When Sn3In2Sr2 (space group C2/m, No. 12) is calculated with r2SCAN, the calculated band gap is 0.0 eV.
We ran r2SCAN on AlSiCN (space group Pmn21, No. 31) and found that its shear elastic modulus is 160 GPa and its Young's modulus is 386 GPa.
We ran PBEsol on VBiF6 (space group Fm-3m, No. 225) and found that its DOS spin polarization near EF is 100 % and its maximum local spin moment is 1.805 μB.
We ran HSE06 on electrons in PrSF (space group P4/nmm, No. 129) and found that its Seebeck coefficient at 900 K and a carrier concentration of 1e+18 cm⁻³ is -526 μV K⁻¹, its Seebeck coefficient at 900 K and a carrier concentration of 1e+19 cm⁻³ is -329 μV K⁻¹ and its Seebeck coefficient at 900 K and a carrier concentration of 1e+20 cm⁻³ is -148 μV K⁻¹.
When Cu2C5NH4SBr (space group Pc, No. 7) is calculated with r2SCAN, the size of the S NMR quadrupolar coupling CQ is 28.6 MHz, the highest zero-field quadrupole resonance frequency of the S nuclei is 14.6 MHz, the EFG Vzz (Br) is 14.7 ×10²¹ V/m², the ηQ(Br) is 0.71, the size of the Br NMR quadrupolar coupling CQ is 110 MHz and the highest zero-field quadrupole resonance frequency of the Br nuclei is 59.5 MHz.
We ran HSE06 on TaCu3 (space group P63/mmc) and found that its calculated band gap is 0.0 eV.
We ran r2SCAN with HSE06 band edges on interstitial O in AlTaO4 (space group Pbcn) (in the growth that favours it most) and found that its formation energy at the VBM for charge state +2 is 1.85 eV, its formation energy at the VBM for charge state +1 is 2.60 eV, its formation energy at the VBM for charge state 0 is 3.83 eV, its formation energy at the VBM for charge state -1 is 7.32 eV and its formation energy at the VBM for charge state -2 is 10.13 eV.
When Mg on As's site in AgMgAsO4 (space group I-4) is calculated with r2SCAN with HSE06 band edges (remark: further charges may be stable), the unpaired electron count at charge -2 is 1.
We ran r2SCAN on the Ni 2p core level of Ni2GeSi (space group P21/m, No. 11) (reference: NiAl, in space group 221) and found that its Fermi-level-referenced binding energy (BE) is 853.33 eV, its core-level shift is 0.53 eV, its ΔBE (initial-state contribution) is 0.53 eV and its final-state contribution to the core-level shift is 0.00 eV.
We ran r2SCAN on Sr2SnN2 (space group Cmce) (at 300 K) and found that its frequency at 50% cumulative lattice thermal conductivity is 50 cm-1 and its frequency at 90% cumulative lattice thermal conductivity is 130 cm-1.
We ran SevenNet-0 (machine-learned potential) on Na4H3F (space group I4/mmm, No. 139) and found that its bulk modulus K is 23 GPa.
We ran r2SCAN on PtPd2Ca5 (space group I4/mcm, No. 140) and found that its ε″ (interband, 0.5 eV) is 70, its ε″ (interband, 0.75 eV) is 36, its ε″ (interband, 1 eV) is 29, its ε″ (interband, 1.25 eV) is 23, its ε″ (interband, 1.5 eV) is 19 and its ε″ (interband, 2 eV) is 11.